First-principles data

Q: What does r²SCAN give for Ga2ZnGeP4 (space group I-4)?
A: The unit-cell volume is 321.0 Å³ and the number of formula units Z is 2.

Task: estimate the DFT-LDA result for the tin tungsten oxide SnWO5 (space group Pm).
Answer: unit-cell volume 90.53 Å³ and number of formula units Z 1

Task: estimate the GGA-PBEsol result for the barium zirconium manganese oxide Ba2ZrMnO6 (space group Fm-3m) (remark: not the ground state).
Answer: unit-cell volume 515.5 Å³, number of formula units Z 4 and volume per atom 12.89 Å³

Task: estimate the r2SCAN+U result for Fe2P2O7 (space group P2_1/c).
Answer: unit-cell volume 244.0 Å³ and number of formula units Z 2

Q: What does PET-OMat-S (machine-learned potential) give for Ca6Sc2N2BiSb3 (space group C2)?
A: The unit-cell volume is 693.6 Å³ and the number of atoms in the cell is 28.

Task: estimate the HSE result for BaCaPd (space group P21/m).
Answer: unit-cell volume (6 atoms) 230.1 Å³

Q: What does GGA-PBEsol give for HgZn2AsI3 (space group Pm)?
A: The unit-cell volume is 234.1 Å³ and the number of formula units Z is 1.

Q: What does r2SCAN+rVV10 give for the thorium nickel carbide Th2NiC2 (space group I4/mmm)?
A: The unit-cell volume is 173.0 Å³ and the number of atoms in the cell is 10.

Q: What does GGA-PBEsol give for the Au-Cu-Al compound Au2CuAl (space group I-4m2)?
A: The unit-cell volume is 119.2 Å³ and the number of atoms in the cell is 8.

Task: estimate the GGA-PBE result for LiAg3 (space group Imm2).
Answer: unit-cell volume (8 atoms) 138.1 Å³

Task: estimate the r2SCAN+rVV10 result for Tl8NpS6 (space group R-3).
Answer: unit-cell volume (hexagonal axes) 1305 Å³, number of atoms in the cell 45 and volume per atom 28.99 Å³

Task: estimate the r2SCAN+rVV10 result for GeAs4S7 (space group P-3m1).
Answer: unit-cell volume 241.5 Å³, number of formula units Z 1 and volume per atom 20.13 Å³

Q: What does DFT-LDA give for GeSb2S4 (space group I-4m2)?
A: The unit-cell volume (Z = 2) is 309.2 Å³.

Task: estimate the r²SCAN result for the Tm-Mg-Pt compound TmMgPt (space group P-62m).
Answer: unit-cell volume 184.0 Å³ and number of atoms in the cell 9

Q: What does r2SCAN+D3(BJ) give for Mo2SSe2Te (space group R3m)?
A: The unit-cell volume (hexagonal axes, 18 atoms) is 374.6 Å³ and the volume per atom is 20.81 Å³.

Task: estimate the PET-OMat-S (machine-learned potential) result for the Al-Co compound Al2Co (space group P-3m1).
Answer: unit-cell volume 40.95 Å³ and number of formula units Z 1

Task: estimate the GGA-PBE result for calcite-type LuBO3.
Answer: unit-cell volume (hexagonal axes, 30 atoms) 349.3 Å³

Q: What does r²SCAN give for the lithium titanium boride Li3Ti2B6 (space group P-6m2)?
A: The unit-cell volume (11 atoms) is 118.2 Å³.

Task: estimate the SevenNet-l3i5 (machine-learned potential) result for post-perovskite PtCaO3.
Answer: unit-cell volume (Z = 4) 237.1 Å³ and volume per atom 11.85 Å³

Task: estimate the GGA-PBEsol result for LaNiGaSi (space group Cmcm).
Answer: unit-cell volume (Z = 4) 293.7 Å³ and volume per atom 18.36 Å³

Q: What does r²SCAN give for Ba2Ge2Bi (space group Pmc2_1)?
A: The unit-cell volume is 2942 Å³ and the number of formula units Z is 16.

Task: estimate the r²SCAN result for the U-Au-Bi compound UAu2Bi2 (space group P-3m1).
Answer: unit-cell volume 142.1 Å³, number of formula units Z 1 and volume per atom 28.42 Å³

Q: What does r2SCAN+U+rVV10 give for MoOsScZnBa4O12 (space group Pmmn)?
A: The unit-cell volume is 533.2 Å³ and the number of formula units Z is 2.

Q: What does r2SCAN+rVV10 give for the silver protactinium chloride Ag3PaCl8 (space group C222)?
A: The unit-cell volume (Z = 2) is 637.4 Å³.

Q: What does SG4 give for PtAl3 (space group P-3m1)?
A: The unit-cell volume is 62.10 Å³ and the number of formula units Z is 1.

Q: What does MS-PBEl give for ZrTi3N2 (space group Imma)?
A: The unit-cell volume is 321.5 Å³ and the number of formula units Z is 4.

Q: What does r²SCAN give for CSi3 (space group Pmn21)?
A: The unit-cell volume is 115.7 Å³, the number of formula units Z is 2 and the volume per atom is 14.47 Å³.

Task: estimate the DFT-LDA result for PbZnGeO4 (space group Pmc2_1).
Answer: unit-cell volume (Z = 2) 174.6 Å³

Q: What does r²SCAN give for TaBe2B2 (space group I4/mmm)?
A: The unit-cell volume is 85.90 Å³ and the number of atoms in the cell is 10.

Q: What does PET-OMat-S (machine-learned potential) give for the copper indium gallium selenide Cu2InGaSe4 (space group I-4)?
A: The unit-cell volume is 383.3 Å³ and the number of formula units Z is 2.

Task: estimate the HSE result for the Ba-Mg-Au compound BaMg2Au2 (space group I4/mmm).
Answer: unit-cell volume 256.5 Å³ and number of formula units Z 2

Task: estimate the optPBE-vdW result for Cr2Fe4AlGa (space group P-4m2) (remark: doubtful).
Answer: unit-cell volume 97.69 Å³ and number of formula units Z 1